BrOsP in P2_1/c
functional: r2SCAN+rVV10
magnetic moment: 0.00 μB per formula unit

AlO9Sr3TaZr in P3m1
functional: r²SCAN
magnetic moment: 0.00 μB per formula unit

HgVF6 in P-1
functional: r2SCAN+rVV10
remark: the magnetic order is undecided
magnetic moment: 0.00 μB per formula unit

CoF3K in P4/mmm
functional: GGA-PBE
magnetic moment: 0.00 μB per formula unit

C15 LuRh2 in Fd-3m
functional: MS2
magnetic moment: 0.00 μB per formula unit

CoSi2 in P4/mmm
functional: r²SCAN
remark: the magnetic order is undecided
magnetic moment: 0.00 μB per formula unit

OS2SiZr2 in P4/nmm
functional: GGA-PBE
magnetic moment: 0.00 μB per formula unit

In2Te3 in Cc
functional: r2SCAN+rVV10
magnetic moment: 0.00 μB per formula unit

rocksalt EuS in Fm-3m
functional: r²SCAN
magnetic moment: 6.97 μB per formula unit

PdAu2F8 in C2/m
functional: r2SCAN+rVV10
magnetic moment: 0.00 μB per formula unit

TiMo3 in Immm
functional: r²SCAN
magnetic moment: 0.00 μB per formula unit

AlFe3Mn2S8 in R-3m
functional: r2SCAN+rVV10
remark: another spin order may be lower
magnetic moment: 4.96 μB per formula unit

Mg8Hg8Zn15BeSe32 in P-4
functional: HSEsol
magnetic moment: 0.00 μB per formula unit

Mg4PdPt in I422
functional: r²SCAN
magnetic moment: 0.00 μB per formula unit

NbRh2Zn in Fm-3m
functional: r²SCAN
magnetic moment: 0.00 μB per formula unit

gamma-TiAl in P4/mmm
functional: B3LYP
remark: in its own antiferromagnetic order
magnetic moment: 0.00 μB per formula unit